Compound; Space group; Theory; High-frequency dielectric constant (HSE06)
F6LiTa; R-3; HSE06, on the structure from r2SCAN; 2.07
BaF4Mg; Cmc2_1; HSE06, on the structure from r2SCAN; 2.17
K2N12Zn; I-42m; HSE06, on the structure from r2SCAN; 2.38
Ca4Ge3O14Si2; P321; HSE06, on the structure from r2SCAN; 2.96
C4N4NiZn; Cccm; HSE06, on the structure from r2SCAN; 2.58